First-principles data

sulvanite-type Cu3TaTe4 by HSE06+D3 => total magnetic moment per formula unit 0.00 μB
cubic intermetallic FePtMn2 (#216) by GGA-PBEsol (remark: another spin order may be lower) => total spin moment 7.50 μB per formula unit
rhombohedral lithium praseodymium sulfide (Li3PrS3) (#148) by r²SCAN (remark: 4f moments left out) => magnetic moment 0.00 μB/formula unit
MgCr5Te6Se2 (R3m) by r²SCAN (remark: another spin order may be lower) => total spin moment 16.00 μB/formula unit
rhombohedral Bi2Te3 (#166) by r²SCAN+D4 => total spin moment 0.00 μB/formula unit
hexagonal Ru7B6P (#174) by r²SCAN => magnetic moment 0.00 μB per formula unit
monoclinic intermetallic Dy5Cd (#12) by r²SCAN (remark: 4f moments left out; the magnetic order is undecided) => net magnetic moment 0.61 μB/formula unit
orthorhombic MgFe2AsN (#63) by r²SCAN => magnetic moment 0.00 μB/formula unit
Sc3AuO (Imma) by r²SCAN+rVV10 => total spin moment per formula unit 0.00 μB
BaMg4Te5 (P213) by r²SCAN+rVV10 => net magnetic moment 0.00 μB/formula unit
orthorhombic Zn2AlPTe2 (#36) by r²SCAN => magnetic moment 0.00 μB per formula unit
monoclinic KAsS2 (#15) by r²SCAN+rVV10 => magnetic moment 0.00 μB/formula unit